Calculated properties

According to r2SCAN+rVV10, the Fm-3m CaO(100)/R-3m RbYS2(0001) interface has an interfacial work of separation of 0.194 J/m2, a minimum interfacial distance of 2.93 Å and a potential step due to the interface dipole of 0.263 eV.
According to HSE06, inverse spinel MgGa2O4 (Imma, orthorhombic) has a theoretical min. direct gap of 4.55 eV and a theoretical band gap with SOC of 4.55 eV.
At the r2SCAN with HSE06 band edges level, Mg on Pr's site in Pr2MoB2O9 (P-1) (site 2i at 0.13 0.42 0.31, in the growth that favours it most) shows a formation energy (charge 0, Fermi level at VBM) of 3.27 eV and a formation energy (charge -1, Fermi level at VBM) of 4.22 eV.
According to r²SCAN, Th2PbC (R-3m) has a Fermi-level DOS including spin-orbit effects of 0.53 per eV per atom.
According to r²SCAN, Ni3P2 (Cmcm, orthorhombic) has a density ρ of 6.38 g/cm3, a cohesive energy of 4.57 eV/atom and an electronic density of states at the Fermi level N(E_F) of 0.559 per eV per atom.
According to r²SCAN, Rb2NdPuO6 (Fm-3m, cubic) has an electron effective mass of 11.00 mₑ.
At the r2SCAN+rVV10 with HSE06 band edges level, P63/mmc SrAgP(10-14) covered by Fm-3m NbN(100) (remark: this method failed a lab check: a barrier's change between two metals on one substrate) shows an n-SBH of 0.88 eV and a p-SBH of 0.06 eV.
At the r²SCAN level, TiMn6Si6 (P6/mmm) shows a shear modulus of 131 GPa, a Young's modulus E of 313 GPa, a Poisson ratio (ν) of 0.20, a density ρ of 5.51 g/cm3, a K of 172 GPa and an elastic anisotropy (universal index) of 0.08.
At the r²SCAN level, La4Ga2O (I4/mmm, tetragonal) shows an interband imaginary permittivity ε″ at 0.5 eV of 38, an interband imaginary permittivity ε″ at 0.75 eV of 40, an interband imaginary permittivity ε″ at 1 eV of 25, an interband imaginary permittivity ε″ at 1.25 eV of 26, an interband imaginary permittivity ε″ at 1.5 eV of 23 and an interband imaginary permittivity ε″ at 2 eV of 17.
At the r2SCAN+rVV10 level, CuCr(NH3)4O4 (C2/c, monoclinic) shows a hull distance of 70 meV atom⁻¹, a cohesive energy of 3.77 eV/atom and a density ρ of 2.28 g/cm3.
At the r2SCAN+rVV10 level, Ba2InAlTe5 (Cmc21, orthorhombic) (at 300 kelvin) shows a wavenumber below which vibrational modes carry 50% of the heat current of 31 cm⁻¹ and a wavenumber below which vibrational modes carry 90% of the heat current of 99 cm⁻¹.
At the r2SCAN+SOC level, conduction-band electrons in Bi(CO3)F (P-62m, hexagonal) shows a Seebeck coefficient α for a doping density of 1e+18/cm³ at room temperature of -565 μV K⁻¹, a Seebeck coefficient α for a doping density of 1e+19/cm³ at room temperature of -367 μV K⁻¹, a Seebeck coefficient α for a doping density of 1e+20/cm³ at room temperature of -177 μV K⁻¹ and a Seebeck coefficient α for a doping density of 1e+21/cm³ at room temperature of -59 μV K⁻¹.
According to r²SCAN, ordered La3In0.75Ga0.25 (P4/mmm, tetragonal) has a La-5d N(E_F) per eV per La atom of 1.29, a La-4f N(E_F) per eV per La atom of 0.14, an In-5s N(E_F) per eV per In atom of 0.009, an In-5p N(E_F) per eV per In atom of 0.64, a Ga-4s N(E_F) per eV per Ga atom of 0.008 and a Ga-4p N(E_F) per eV per Ga atom of 0.69.
At the r²SCAN level, CdO2 (P42/mnm, tetragonal) shows a density ρ of 6.21 g/cm3, an energy above the lowest-energy combination of other phases of 636 meV atom⁻¹ and a cohesive energy of 2.46 eV/atom.
At the r²SCAN level, Ba2SrFe3O9 (P-3m1, trigonal) shows a spin polarisation in the vicinity of the Fermi level of 31.41 % and a highest spin moment of any atom of 3.404 Bohr magnetons.
At the HISS level, Ti6MoCu (Pmmm, orthorhombic) shows an atomic volume of 16.1 Å3/atom.